{"compound": "InTaO₄ (indium orthotantalate)", "space_group": "Cmmm", "method": "SCAN+rVV10", "unit cell volume (12 atoms) [Å³]": 147.0}
{"compound": "ScSbS3", "space_group": "Pnma", "method": "r2SCAN+rVV10", "unit cell volume [Å³]": 459.2, "number of formula units Z": 4}
{"compound": "Hf₂VSe₄Te₂", "space_group": "C2/m", "method": "r2SCAN+D3(BJ)", "unit cell volume [Å³]": 459.0, "number of atoms in the cell": 18}
{"compound": "BeMnCl₄", "space_group": "Cmcm", "method": "r2SCAN+rVV10", "unit cell volume [Å³]": 497.8, "number of formula units Z": 4}
{"compound": "In5GaPAs5", "space_group": "P3m1", "method": "GFN1-xTB (tight binding)", "unit cell volume (12 atoms) [Å³]": 322.2, "volume per atom [Å³]": 26.85}
{"compound": "Cd₂Ga₂Sn₃", "space_group": "P1̄", "method": "PET-OMAD-S (machine-learned potential)", "unit cell volume [Å³]": 166.1, "number of formula units Z": 1}
{"compound": "Sb2AlP2As", "space_group": "P-3m1", "method": "PET-OMat-S (machine-learned potential)", "unit cell volume (6 atoms) [Å³]": 126.7}
{"compound": "HgBeTe₂", "space_group": "I4̄2d", "method": "HSE06+D3", "unit cell volume [Å³]": 423.7, "number of formula units Z": 4}
{"compound": "C₁₂N₂Br₂F₈", "space_group": "C2/c", "method": "r2SCAN+rVV10", "unit cell volume [Å³]": 1297, "number of atoms in the cell": 96}
{"compound": "Y₈Bi₅Ge₃Te₂₄", "space_group": "Cm", "method": "r2SCAN+rVV10", "unit cell volume (Z = 2) [Å³]": 2677, "volume per atom [Å³]": 33.46}
{"compound": "Rb₂PdTe₂", "space_group": "Immm", "method": "SevenNet-l3i5 (machine-learned potential)", "unit cell volume (Z = 2) [Å³]": 364.5}
{"compound": "Hf3TaCN3", "space_group": "P3m1", "method": "r2SCAN meta-GGA", "unit cell volume [Å³]": 92.30, "number of atoms in the cell": 8, "volume per atom [Å³]": 11.54}